Simulation summary

Compound  Symmetry  Theory  Result
AgZn2MnSe4  I-42m  r²SCAN  elastic constant (C11) 66.9 GPa; elastic constant (C12) 52.9 GPa; elastic constant (C13) 52.2 GPa; elastic constant (C33) 80.5 GPa; elastic constant (C44) 21.9 GPa; elastic constant (C66) 22.1 GPa
silicon ditelluride  P2_1/c  r2SCAN+rVV10  elastic constant (C11) 23.3 GPa; elastic constant (C12) 11.1 GPa; elastic constant (C13) 1.0 GPa; elastic constant (C22) 19.9 GPa; elastic constant (C23) 12.7 GPa; elastic constant (C33) 47.4 GPa
intermetallic MgNi6Al3  P2_1/m  r²SCAN  elastic constant (C46) 23.1 GPa
SiAsTe3  R-3  r2SCAN+rVV10  elastic constant (C15) -5.6 GPa
dicalcium silicate  P2_1/m  r²SCAN  elastic constant (C11) 171 GPa; elastic constant (C12) 86.1 GPa; elastic constant (C13) 93.7 GPa; elastic constant (C22) 228 GPa; elastic constant (C23) 83.8 GPa; elastic constant (C33) 107 GPa
C32H32ClN4O4Ru2  I-4  r2SCAN+rVV10  elastic constant (C16) 1.4 GPa
MgAl2Se4 (magnesium aluminum selenide)  I-42m  r2SCAN+rVV10 and r2SCAN  elastic constant (C11) 65.8 GPa; elastic constant (C12) 49.5 GPa; elastic constant (C13) 28.0 GPa; elastic constant (C33) 55.7 GPa; elastic constant (C44) 23.9 GPa; elastic constant (C66) 46.0 GPa
Ca2AlGeP  P2_1/m  r²SCAN  elastic constant (C46) 6.2 GPa
Sr6Mn2RuO12 (strontium manganese ruthenium oxide)  C2/m  r2SCAN+U  elastic constant (C46) 0.0 GPa
Pb3ZrTi2O9 (lead zirconium titanium oxide)  Cm  r²SCAN  elastic constant (C11) 119 GPa; elastic constant (C12) 66.0 GPa; elastic constant (C13) 64.7 GPa; elastic constant (C22) 249 GPa; elastic constant (C23) 77.9 GPa; elastic constant (C33) 231 GPa
C24H32CuN8O4S2  P-1  r2SCAN+rVV10  elastic constant (C11) 28.3 GPa; elastic constant (C12) 8.9 GPa; elastic constant (C13) 10.1 GPa; elastic constant (C22) 28.6 GPa; elastic constant (C23) 13.0 GPa; elastic constant (C33) 26.7 GPa
Ni7Pt5  P2  r²SCAN  elastic constant (C44) 62.1 GPa; elastic constant (C55) 87.3 GPa; elastic constant (C66) 89.6 GPa; elastic constant (C15) 16.8 GPa; elastic constant (C25) -33.3 GPa; elastic constant (C35) -0.6 GPa
TaVMo6  P4/mmm  r²SCAN  elastic constant (C11) 393 GPa; elastic constant (C12) 218 GPa; elastic constant (C13) 156 GPa; elastic constant (C33) 457 GPa; elastic constant (C44) 88.8 GPa; elastic constant (C66) 152 GPa
intermetallic FeSn4  I4/mmm  r²SCAN  elastic constant (C11) 117 GPa; elastic constant (C12) 50.9 GPa; elastic constant (C13) 17.6 GPa; elastic constant (C33) 156 GPa; elastic constant (C44) 29.3 GPa; elastic constant (C66) 38.4 GPa
YNi6Ga4  P-6m2  r²SCAN  elastic constant (C11) 204 GPa; elastic constant (C12) 133 GPa; elastic constant (C13) 120 GPa; elastic constant (C33) 213 GPa; elastic constant (C44) 59.5 GPa
Sr2LaNbO6 (strontium lanthanum niobium oxide)  C2/m  r²SCAN  elastic constant (C11) 226 GPa; elastic constant (C12) 62.2 GPa; elastic constant (C13) 103 GPa; elastic constant (C22) 202 GPa; elastic constant (C23) 112 GPa; elastic constant (C33) 221 GPa
BiCuS3 (bismuth copper sulfide)  Pnma  r²SCAN  elastic constant (C11) 58.5 GPa; elastic constant (C12) 6.8 GPa; elastic constant (C13) 17.5 GPa; elastic constant (C22) 132 GPa; elastic constant (C23) 41.4 GPa; elastic constant (C33) 88.5 GPa
intermetallic Zr6CrAl2  P-62m  r²SCAN  elastic constant (C11) 165 GPa; elastic constant (C12) 57.4 GPa; elastic constant (C13) 68.1 GPa; elastic constant (C33) 117 GPa; elastic constant (C44) 50.6 GPa
SrMg2Ga4  Immm  r²SCAN  elastic constant (C11) 118 GPa; elastic constant (C12) 15.5 GPa; elastic constant (C13) 27.4 GPa; elastic constant (C22) 84.5 GPa; elastic constant (C23) 24.4 GPa; elastic constant (C33) 125 GPa
Rb2SnI2Br4  I4/m  r2SCAN+rVV10  elastic constant (C16) 0.0 GPa
Pt3V2S8 (platinum vanadium sulfide)  Pbam  r²SCAN  elastic constant (C11) 50.2 GPa; elastic constant (C12) 20.1 GPa; elastic constant (C13) 14.8 GPa; elastic constant (C22) 65.4 GPa; elastic constant (C23) 18.0 GPa; elastic constant (C33) 156 GPa
Sc6SbAs2P3  C2/m  r²SCAN  elastic constant (C44) 82.4 GPa; elastic constant (C55) 52.0 GPa; elastic constant (C66) 49.3 GPa; elastic constant (C15) 15.4 GPa; elastic constant (C25) -8.5 GPa; elastic constant (C35) -8.0 GPa
intermetallic RhZnGa  Pmmm  r²SCAN  elastic constant (C44) 19.9 GPa; elastic constant (C55) 60.9 GPa; elastic constant (C66) 77.1 GPa
ZrTaSi (zirconium tantalum silicide)  I4/mmm  r²SCAN  elastic constant (C11) 212 GPa; elastic constant (C12) 179 GPa; elastic constant (C13) 84.0 GPa; elastic constant (C33) 337 GPa; elastic constant (C44) 91.8 GPa; elastic constant (C66) 159 GPa
ScCo2IrB  P4/mmm  r²SCAN  elastic constant (C11) 316 GPa; elastic constant (C12) 110 GPa; elastic constant (C13) 65.2 GPa; elastic constant (C33) 461 GPa; elastic constant (C44) 70.7 GPa; elastic constant (C66) 69.6 GPa
FeC6H2O4N2·2H2O  P-1  r2SCAN+rVV10  elastic constant (C44) 20.7 GPa; elastic constant (C55) 38.0 GPa; elastic constant (C66) 14.6 GPa; elastic constant (C14) 10.4 GPa; elastic constant (C15) -36.3 GPa; elastic constant (C16) -19.1 GPa
intermetallic In5Sn2Bi5  C2/m  r2SCAN+rVV10  elastic constant (C46) 0.6 GPa
BaRh2B2  Fddd  r²SCAN  elastic constant (C44) 58.1 GPa; elastic constant (C55) 69.2 GPa; elastic constant (C66) 60.7 GPa
intermetallic HfRh6Ga  P4/mmm  r²SCAN  elastic constant (C11) 394 GPa; elastic constant (C12) 120 GPa; elastic constant (C13) 199 GPa; elastic constant (C33) 324 GPa; elastic constant (C44) 148 GPa; elastic constant (C66) 50.1 GPa
Ba2ScPt7As3 (barium scandium platinum arsenide)  I-4m2  r²SCAN  elastic constant (C11) 179 GPa; elastic constant (C12) 73.3 GPa; elastic constant (C13) 107 GPa; elastic constant (C33) 178 GPa; elastic constant (C44) 67.6 GPa; elastic constant (C66) 14.2 GPa
Sr2CaSnSe4  P2/m  r2SCAN+rVV10  elastic constant (C46) 14.5 GPa
IrSi64 (iridium silicide)  R-3m  r²SCAN  elastic constant (C11) 188 GPa; elastic constant (C12) 60.9 GPa; elastic constant (C13) 44.1 GPa; elastic constant (C33) 200 GPa; elastic constant (C44) 53.1 GPa; elastic constant (C14) -15.5 GPa